Simulation summary

We ran r2SCAN on Zr2CoRhAs2 (Pm, monoclinic) and found that its Bader partial charge averaged over Zr sites is 1.64 e, its Bader partial charge averaged over Co sites is -0.64 e, its Bader partial charge averaged over Rh sites is -0.99 e and its Bader partial charge averaged over As sites is -0.82 e.

We ran r2SCAN on Cu6OF11 (P1, triclinic) and found that its hull distance is 39 meV/atom, its energy of cohesion is 3.68 eV atom⁻¹ and its ρ is 5.00 g/cm3.

We ran r2SCAN on CaMg2 (P63/mmc) and found that its electron–phonon coupling constant λ is 0.21, its partial λ of the lowest three phonon branches relative to λ_tot is 12 %, its critical temperature for superconductivity is 0.00 K, its anisotropic T_c is 0.00 K, its electronic specific heat coefficient γ including electron-phonon enhancement is 4.6 mJ/(K² mol of formula units) and its DOS at E_F summed over both spin channels is 0.54 per eV per atom.

We ran r2SCAN+rVV10 on YO(NO3) (Pcca) and found that its hull distance is 0.0 meV/atom, its energy of cohesion is 5.32 eV atom⁻¹ and its ρ is 4.06 g/cm3.

We ran r2SCAN on Ta2VC3 (P-3m1) and found that its B_0 is 298 GPa.

When Ag5PTe2S4 (Amm2) is calculated with r2SCAN+SOC (remark: The undoped crystal's own electrons and holes change the coefficient by 10 μV/K or more up to 10²⁰ per cm³ at 300 K, up to 10²¹ at 600 K and up to 10²¹ at 900 K, and the second set's often at heavier doping and lower temperature too. Those values, of which some even have their sign reversed, hang on the overlap, and on giving electrons and holes the same relaxation time. r2SCAN can close a real gap. HSE06 gives these bands a gap of 0.16 eV), the undoped conductivity σ along lattice vector a divided by scattering time τ at 300 K is 0.63 ×10¹⁸ per Ω m s, the undoped conductivity σ along lattice vector a divided by scattering time τ at 600 K is 1.4 ×10¹⁸ per Ω m s, the undoped conductivity σ along lattice vector a divided by scattering time τ at 900 K is 2.5 ×10¹⁸ per Ω m s, the intrinsic b-axis conductivity per unit relaxation time (σ_b/τ) at T = 300 K is 2.0 ×10¹⁸ per Ω m s, the intrinsic b-axis conductivity per unit relaxation time (σ_b/τ) at T = 600 K is 3.8 ×10¹⁸ per Ω m s and the intrinsic b-axis conductivity per unit relaxation time (σ_b/τ) at T = 900 K is 5.8 ×10¹⁸ per Ω m s.

We ran HSE06 on an O self-interstitial in Hf2ON2 (I4/mmm, tetragonal) (remark: further charges may be stable) and found that its transition level ε(0/-2) measured from the VBM is 1.91 eV and its transition level ε(0/-2) measured down from the CBM is 1.11 eV.

When TmFe6Sn6 (P6/mmm) is calculated with r2SCAN, the ε′(633 nm) is 5.5 and the imaginary part of the dielectric function at 633 nm is 24.